DFT results

GGA-PBEsol predicts that GaAl2P3 (No. 9) has a cell volume (Z = 4) of 488.4 Å³ and a volume per atom of 20.35 Å³. r²SCAN+rVV10 gives Na2B14P2O5N14H2 (No. 2) a unit cell volume of 811.2 Å³ and a number of formula units Z of 2. r²SCAN predicts that Rb3Mg(PH2)2(PO4) (No. 2) has a unit cell volume (Z = 2) of 641.7 Å³. MS0 gives Ba3CaS4 (No. 65) a unit cell volume of 492.1 Å³, a number of atoms in the cell of 16 and a volume per atom of 30.75 Å³. PBE+D3 gives LiF (Fm-3m) a unit cell volume of 64.93 Å³ and a number of atoms in the cell of 8. r²SCAN gives BaMgAl3 (No. 119) a unit cell volume (Z = 2) of 251.3 Å³. DFT-LDA predicts that CaSnGeO5 (No. 15) has a unit cell volume of 394.3 Å³, a number of atoms in the cell of 32 and a volume per atom of 12.32 Å³. r²SCAN gives LaAc3Ni2Pd2 (Pmm2) a conventional cell volume of 210.2 Å³ and a number of atoms in the cell of 8. r²SCAN gives Sr4Pd3Au5Sn2Ge6 (No. 42) a unit cell volume of 1734 Å³ and a number of atoms in the cell of 80. r²SCAN predicts that In4AlPSb4 (R3m) has a volume of the unit cell (hexagonal axes) of 962.6 Å³ and a number of formula units Z of 3. DFT-LDA gives ScAlN2 (No. 123) a volume of the conventional unit cell of 38.71 Å³ and a number of formula units Z of 1. r²SCAN+SOC gives Sr2Zn2In3Ga3 (No. 5) a unit cell volume of 467.4 Å³ and a number of atoms in the cell of 20. r²SCAN predicts that LaIrPdSb2 (No. 129) has a volume of the conventional unit cell of 224.2 Å³, a number of formula units Z of 2 and a volume per atom of 22.42 Å³. r²SCAN predicts that RbHfAsS (R3m) has a conventional cell volume (hexagonal axes, Z = 3) of 308.0 Å³. GGA-PBE gives kesterite-type Cu2ZnSnS4 a cell volume V (Z = 2) of 327.4 Å³. GGA-PBEsol predicts that D019 Ti3Sn (No. 194) has a unit cell volume of 138.5 Å³ and a number of formula units Z of 2.